First-principles data

compound & space group & method & result \\
\hline
V$_{17}$Fe$_3$Sb$_{16}$ & P2, #3 & r2SCAN & unit cell volume 719.3 Å³; number of atoms in the cell 36; volume per atom 19.98 Å³ \\
ordered TiI0.5Br1.5 & Pmn21, no. 31 & r2SCAN+U+rVV10 & unit-cell volume (12 atoms) 352.8 Å³; volume per atom 29.40 Å³ \\
Si$_4$CGe$_3$ & Amm2, #38 & HSE06 & unit cell volume (Z = 2) 294.4 Å³ \\
HfMoSe4 & C2/m, No. 12 & r2SCAN+rVV10 & unit cell volume 282.2 Å³; number of atoms in the cell 12 \\